TaMnPt6 [P4/mmm]
functional: PET-OMat-S (machine-learned potential)
shear modulus (VRH average): 95.33 GPa
E_Hill: 250.6 GPa
second-order elastic constant C11: 367.8 GPa
second-order elastic constant C12: 130.2 GPa
second-order elastic constant C13: 179.8 GPa
second-order elastic constant C33: 313.0 GPa

TaMn₄Ir [F-43m, No. 216]
functional: DFT-r2SCAN
optical reflectivity R at 450 nm: 55 %
optical reflectivity R at 550 nm: 60 %
optical reflectivity R at 633 nm: 63 %
optical reflectivity R at 650 nm: 63 %

Y₂Cr₄Al₃C₃ [C2/c, No. 15]
functional: DFT-r2SCAN
g(EF): 0.40 per eV per atom

RbBaPO4 [Pnma]
functional: DFT-r2SCAN
mean onsite force constant of the rubidium atoms: 53 N/m
mean onsite force constant of the barium atoms: 98 N/m
mean onsite force constant of the phosphorus atoms: 988 N/m
mean onsite force constant of the oxygen atoms: 295 N/m

Cd₄MgS₄Te [I-4m2, No. 119]
functional: PET-MAD-S 1.6 (machine-learned potential)
bulk modulus B0: 54 GPa

Nb3B4 [Immm]
functional: DFT-r2SCAN
wavenumber shift per unit pressure of the highest-lying mode: 4.3 cm-1/GPa
mode Grüneisen parameter γ(ω_max): 1.65
lowest Grüneisen parameter among modes from 50 cm-1 upward: 1.25
B0: 283 GPa

C₅H₁₂ClGaO [P2₁/c, No. 14]
functional: DFT-HSE06
calculated smallest direct gap: 6.32 eV
calculated energy gap including spin-orbit interaction: 6.32 eV

Y₂CBr₂ [R-3m, No. 166], +2.4% [11-20]/[0001] shear strain
functional: DFT (LDA)
lowest q = 0 optical phonon frequency ν_opt (minus sign if imaginary): 80.95 cm-1

C₁₀H₆O₂N₂F₆ [P-1, No. 2]
functional: r²SCAN+rVV10 shifted to the HSE06 gap
589 nm refractive index along an indicatrix axis inclined at 43° to b: 1.49
refractive index at 589 nm in a direction 38° from the a axis: 1.78
589 nm refractive index along an indicatrix axis inclined at 48° to b: 2.01

V₄OF₁₁ [C2, No. 5]
functional: r²SCAN+U
Curie–Weiss temperature: 368 K

PbCrOsO6 [P312]
functional: DFT-r2SCAN
conduction-band effective mass parallel to the ab plane: 0.76 mₑ
me*[001]: 4.1 mₑ

Ba₅Si₂Bi [I4/mcm, No. 140]
functional: DFT-r2SCAN
electron count per formula unit in the interstitial region: 0.19

Mn₂FeGa(1 0 1) surface [P4/mmm, No. 123]
functional: DFT-r2SCAN
surface energy γ: 1.95 J/m²

MnPd₃ [Fm-3m, No. 225]
functional: DFT-r2SCAN
Im ε_inter at ħω = 3 eV: 15
Im ε_inter at ħω = 5 eV: 5.6

Bi₃SeI₇ [P3m1, No. 156]
functional: r²SCAN+rVV10
formation energy from the elements: -0.50 eV per atom

NaYRuH6 [F-43m]
functional: DFT-r2SCAN
average phonon frequency of the Na atoms: 199 cm-1
average phonon frequency of the Y atoms: 150 cm-1
average phonon frequency of the Ru atoms: 196 cm-1
average phonon frequency of the H atoms: 1091 cm-1